First-principles data

Calculations on Ba₃As₄ (Fdd2) with r²SCAN+rVV10 yield an elastic constant C11 of 60.1 GPa, an elastic constant C12 of 26.4 GPa, an elastic constant C13 of 20.8 GPa, an elastic constant C22 of 58.9 GPa, an elastic constant C23 of 25.5 GPa and an elastic constant C33 of 70.7 GPa.
Calculations on YPd₉In₂ (P4/mmm) with r2SCAN yield an atomic volume of 16 A^3/atom.
With r2SCAN, we obtain for CdZr₄N₃ (P6₃/mmc) a mass density of 7.32 g cm⁻³, a formation energy ΔEcp relative to the most competing phases of 10 meV/atom, a cohesive energy Ec of 6.28 eV per atom and a total density of states (TDOS) at EF of 0.44 per eV per atom.
Calculations on ScIr₂Ga (P4/mmm) with r2SCAN yield a N(EF) including spin-orbit coupling of 0.15 per eV per atom.
Calculations on the Au(110)/B(11-20) interface, lattice match 3 with r²SCAN+rVV10 (remark: this method failed a lab check: work of separation) yield an interfacial work of separation of 2.27 J/m².
Calculations on La2NiPt4Ga3 (P-4m2) with r2SCAN yield a bulk elastic modulus of 136 GPa.
With r2SCAN, we obtain for interstitial beryllium (Beᵢ) diffusion in ZnSe (q=+2) (remark: this method missed its lab check) a migration barrier in all three dimensions of 1.04 eV.
With HSE06, we obtain for Auᵢ in Si₀.₃₃₃₃O₀.₆₆₆₇ glass (mean across sites) (remark: this method missed its lab check; a learned potential made the glass; HSE06 spreads holes too much in silica) an E_vert(0→-1) referenced to the valence band maximum of 6.32 eV, a vertical transition level (0 → -1), depth below the conduction band minimum of 1.17 eV, an E_vert(-1→0) referenced to the valence band maximum of 3.21 eV and a vertical transition level (-1 → 0), depth below the conduction band minimum of 4.29 eV.